Calculated properties

Calculations on Cd3Hg3Se5Te (P3m1) (-1.5% biaxial strain in the (10-10) plane, other dimensions held) with PET-OMat-S (machine-learned potential) (remark: without LO-TO splitting) yield a top zone-centre optical mode of 182 1/cm.

With SevenNet-0 (machine-learned potential), we obtain for Zr2Ni4ZnAl (P-3m1) (remark: without LO-TO splitting) a top zone-centre optical mode of 307 1/cm.

Calculations on tetragonal Cu8PdPt (P4/m, No. 83) with MACE-MPA-0 (machine-learned potential) (remark: without LO-TO splitting) yield a top zone-centre optical mode of 222 1/cm.

With MACE-MPA-0 (machine-learned potential), we obtain for orthorhombic AgBi2Sb (Pmmm, No. 47) (remark: without LO-TO splitting) a top zone-centre optical mode of 80 1/cm.

Calculations on Rb3ScBr6 (R-3) with PBEsol (remark: without LO-TO splitting) yield a top zone-centre optical mode of 232 1/cm.

Calculations on tetragonal Pt3ZnGa2 (P4/mmm, No. 123) with HSE06 (remark: without LO-TO splitting) yield a top zone-centre optical mode of 199 1/cm.

With PET-MAD-S 1.6+D3(BJ) (machine-learned potential), we obtain for rhombohedral ordered Hg0.2Zn0.8Se0.4Te0.6 (R3m, No. 160) (remark: without LO-TO splitting) a top zone-centre optical mode of 233 1/cm.

With AM05, we obtain for InLiO2 (P63/mmc) (remark: without LO-TO splitting) a top zone-centre optical mode of 889 1/cm.

Calculations on monoclinic NaS2F2 (C2/m, No. 12) with r²SCAN (remark: without LO-TO splitting) yield a top zone-centre optical mode of 773 1/cm.

Calculations on SrIr2As2 (I4/mmm) with SevenNet-0 (machine-learned potential) (remark: without LO-TO splitting) yield a top zone-centre optical mode of 220 1/cm.

Calculations on tetragonal Ta2Se (P4/nmm, No. 129) (biaxially strained by +3% in the (001) plane, cell otherwise fixed) with HSE06+D3(BJ) (remark: without LO-TO splitting) yield a top zone-centre optical mode of 234 1/cm.

With r2SCAN+U, we obtain for cubic ZnMnFe4O8 (F-43m, No. 216) (remark: without LO-TO splitting) a top zone-centre optical mode of 648 1/cm.